{"formula": "CaSr2BaTe4", "sg": "Cmmm, #65", "xc": "DFT (r2SCAN)", "volume of the conventional unit cell [Å³]": 605.4, "number of atoms in the cell": 16, "volume per atom [Å³]": 37.84}
{"formula": "PdYSi", "sg": "Imm2, #44", "xc": "DFT (r2SCAN)", "volume of the conventional unit cell [Å³]": 675.4, "number of atoms in the cell": 36, "volume per atom [Å³]": 18.76}
{"formula": "Al2WO6", "sg": "P321", "xc": "DFT (r2SCAN)", "volume of the conventional unit cell [Å³]": 257.6, "number of formula units Z": 3}
{"formula": "Er3Ni6Al2", "sg": "Im-3m", "xc": "DFT (r2SCAN)", "volume of the conventional unit cell (44 atoms) [Å³]": 681.1}